Calculated properties

Calculations on Fe7Cr6 in R-3m with r2SCAN (remark: doubtful) yield a unit cell volume (hexagonal axes, Z = 3) of 502.1 Å³. Calculations on Au2InSnSb2 in R3m with PBEsol yield a unit cell volume (hexagonal axes, Z = 3) of 449.1 Å³ and a volume per atom of 24.95 Å³. With r2SCAN, we obtain for SrZr4(AsO4)6 in R-3 a conventional cell volume (hexagonal axes, 105 atoms) of 1684 Å³. With PET-OMat-S (machine-learned potential), we obtain for Mn2Pt2PdNi in P4mm a volume of the conventional unit cell (Z = 1) of 86.19 Å³. Calculations on PbCdSSe in R3m with r2SCAN+rVV10 yield a cell volume V (hexagonal axes) of 293.1 Å³, a number of formula units Z of 3 and a volume per atom of 24.43 Å³. Calculations on HfGeO4 in P-421m with PET-OMAD-S (machine-learned potential) yield a unit cell volume (Z = 2) of 130.4 Å³. Calculations on Ca2ScAsO6 in Fm-3m with PBEsol yield a conventional cell volume of 451.7 Å³ and a number of formula units Z of 4. With r2SCAN+rVV10, we obtain for wurtzite ZnSe in P63mc a volume of the conventional unit cell (4 atoms) of 90.04 Å³ and a volume per atom of 22.51 Å³. Calculations on GeGa2Se4 in R-3m with LDA yield a unit cell volume (hexagonal axes, Z = 3) of 451.3 Å³. With optB88-vdW, we obtain for Sc3Ru2Al in P4/mmm a unit cell volume of 104.6 Å³ and a number of formula units Z of 1. Calculations on LiGeTe2 in P-1 with r2SCAN yield a cell volume V (24 atoms) of 704.9 Å³. With PET-OMat-S (machine-learned potential), we obtain for In4Y2ScAlN8 in P3m1 a unit cell volume (16 atoms) of 252.4 Å³. Calculations on Ca5P3H in P6_3/mcm with r2SCAN+rVV10 yield a cell volume V (18 atoms) of 381.4 Å³ and a volume per atom of 21.19 Å³. Calculations on MoCoB in P-62m with MACE-MPA-0 (machine-learned potential) yield a cell volume V of 91.84 Å³, a number of formula units Z of 3 and a volume per atom of 10.20 Å³. Calculations on Y3Au2In in P4/mmm with HSE06 yield a conventional cell volume (6 atoms) of 146.2 Å³. Calculations on Sr2NbTiO6 in P4/mmm with PBE yield a volume of the unit cell (Z = 1) of 128.6 Å³. With r2SCAN+U, we obtain for CrVF6 in R-3 a cell volume V (hexagonal axes, Z = 3) of 288.0 Å³ and a volume per atom of 12.00 Å³. With PBEsol, we obtain for Ca2CdSe3 in Immm a unit cell volume of 310.7 Å³ and a number of formula units Z of 2. Calculations on Au2AgZn in P4/mmm with PET-MAD-S 1.6 (machine-learned potential) yield a cell volume V of 66.71 Å³ and a number of formula units Z of 1. With HSE06+D3, we obtain for tetragonal CHN a unit cell volume of 83.23 Å³ and a number of formula units Z of 2. Calculations on zirconium silicon telluride in P4/nmm with PBE+D3(BJ) yield a unit cell volume (Z = 2) of 124.4 Å³. With r2SCAN, we obtain for ordered Ca0.75Sr0.25O in Cmmm a volume of the unit cell (16 atoms) of 236.0 Å³ and a volume per atom of 14.75 Å³. Calculations on Na10AsPO8Te2 in P-4m2 with MACE-MPA-0+D3(BJ) (machine-learned potential) yield a unit cell volume of 419.0 Å³ and a number of atoms in the cell of 22. With HSE06, we obtain for BaMg2PtSi in I4mm a cell volume V of 234.6 Å³, a number of formula units Z of 2 and a volume per atom of 23.46 Å³. With PBEsol, we obtain for B2 TiOs in Pm-3m a unit cell volume of 28.67 Å³ and a number of formula units Z of 1. With vdW-DF-cx, we obtain for Pd4Cd3Al in I4/mmm a cell volume of 257.6 Å³ and a number of atoms in the cell of 16. With PET-OMat-S (machine-learned potential), we obtain for Zn2AsI in R3m (remark: doubtful: it relaxed to a cell whose proportions differ from the given one's by over 8%) a cell volume (hexagonal axes) of 367.3 Å³, a number of formula units Z of 3 and a volume per atom of 30.61 Å³. With r2SCAN, we obtain for Ca3Ag2ZnPb3 in P-6m2 a volume of the conventional unit cell of 234.4 Å³, a number of formula units Z of 1 and a volume per atom of 26.04 Å³. Calculations on Pt4Zr4CN in C2/m with PET-OMat-S (machine-learned potential) yield a unit cell volume of 366.1 Å³ and a number of atoms in the cell of 20. With r2SCAN, we obtain for iron(III) tellurite in Pnma a unit cell volume (Z = 4) of 741.4 Å³. With r2SCAN, we obtain for BaSnRuO5 in R-3m a cell volume V (hexagonal axes, Z = 24) of 2454 Å³. With optB88-vdW, we obtain for sulfur trioxide in P6_322 a volume of the unit cell (Z = 2) of 62.76 Å³ and a volume per atom of 7.845 Å³.